Simulation summary

BaSrHfSnO6 (F-43m) was studied in DFT (r2SCAN), where its average high-frequency dielectric constant ε_∞ equals 4.05.
BeCdSn2As4 (I-4) was studied in r²SCAN+rVV10 and r²SCAN, where its average high-frequency dielectric constant ε_∞ equals 12.96.
Within DFT (r2SCAN), Ag₃Sn₂Si₃P₆ (I-43m, no. 217) is found to have an average high-frequency dielectric constant ε_∞ of 20.53.